First-principles data

Task: estimate the r2SCAN+rVV10 result for titanium tritelluride (TiTe3) [P2_1/m].
Answer: formation enthalpy -0.58 eV atom⁻¹

Task: estimate the r2SCAN+rVV10 result for Y2ZrGeTe6 [Fdd2].
Answer: formation enthalpy -1.12 eV atom⁻¹

Task: estimate the r²SCAN result for UPdGa [P-62m] (remark: doubtful: it includes the strain energy of another functional's geometry).
Answer: formation enthalpy -0.52 eV atom⁻¹

Q: What does SevenNet-0 (machine-learned potential) give for La2B2O4SeS [Cm]?
A: The formation enthalpy is -2.59 eV atom⁻¹.

Q: What does r²SCAN give for TlThVTe5 [Pmma]?
A: The formation enthalpy is -0.78 eV atom⁻¹.

Q: What does SevenNet-l3i5 (machine-learned potential) give for Ag3LaZr2 [P4/mmm]?
A: The formation enthalpy is -0.06 eV atom⁻¹.

Task: estimate the r²SCAN result for GdMnON [P4/nmm].
Answer: formation enthalpy -1.96 eV atom⁻¹

Q: What does r2SCAN+rVV10 give for Na4FeS4 [P-42_1c]?
A: The formation enthalpy is -0.99 eV atom⁻¹.